compound	space group	theory	remark	result
As$_2$BiK$_4$SbSn$_4$	#107	HSE06	-	conventional cell volume 860.8 Å³; number of atoms in the cell 24; volume per atom 35.87 Å³
BaRhIrSn2	P4/nmm	SevenNet-l3i5 (machine-learned potential)	-	cell volume V (Z = 2) 239.4 Å³
NiSiTa	#62	r2SCAN	-	unit cell volume (Z = 4) 159.2 Å³
antifluorite magnesium silicide	-	LDA	-	volume of the unit cell 249.6 Å³; number of atoms in the cell 12; volume per atom 20.80 Å³
Cr$_6$SiSn	#200	PBEsol	-	unit-cell volume (8 atoms) 98.20 Å³
CdI2-type platinum diselenide	-	r2SCAN+D3(BJ)	doubtful: it relaxed to a cell whose proportions differ from the given one's by over 8%	cell volume (Z = 1) 63.09 Å³; volume per atom 21.03 Å³
Ge2Sc2Se2Te3	Cm	PET-MAD-S 1.6 (machine-learned potential)	-	cell volume 489.2 Å³; number of formula units Z 2
AgBS2	I-42d	r2SCAN	-	cell volume V 258.2 Å³; number of atoms in the cell 16; volume per atom 16.14 Å³
O$_6$Sn$_2$TaTi	#25	LDA	-	conventional cell volume 123.9 Å³; number of atoms in the cell 10
Ge$_2$MgS$_2$Te	#156	PET-OMAD-S (machine-learned potential)	-	cell volume (Z = 1) 128.2 Å³; volume per atom 21.36 Å³
Ga3Al4N7	R3m	PBEsol	-	unit cell volume (hexagonal axes) 456.4 Å³; number of atoms in the cell 42; volume per atom 10.87 Å³
FMo$_2$NbO$_8$	#11	HSE06+D3	-	unit cell volume (Z = 2) 302.6 Å³; volume per atom 12.61 Å³
AsVZr	#62	PBE	-	unit cell volume (Z = 4) 199.7 Å³
Al$_2$N$_4$SiZn	#121	HSE06	-	unit-cell volume 165.0 Å³; number of formula units Z 2
GaInLa$_2$	#225	PET-OMat-S (machine-learned potential)	-	unit-cell volume 466.4 Å³; number of formula units Z 4
Al$_3$FO$_4$	#147	r2SCAN+rVV10	-	unit cell volume (48 atoms) 427.2 Å³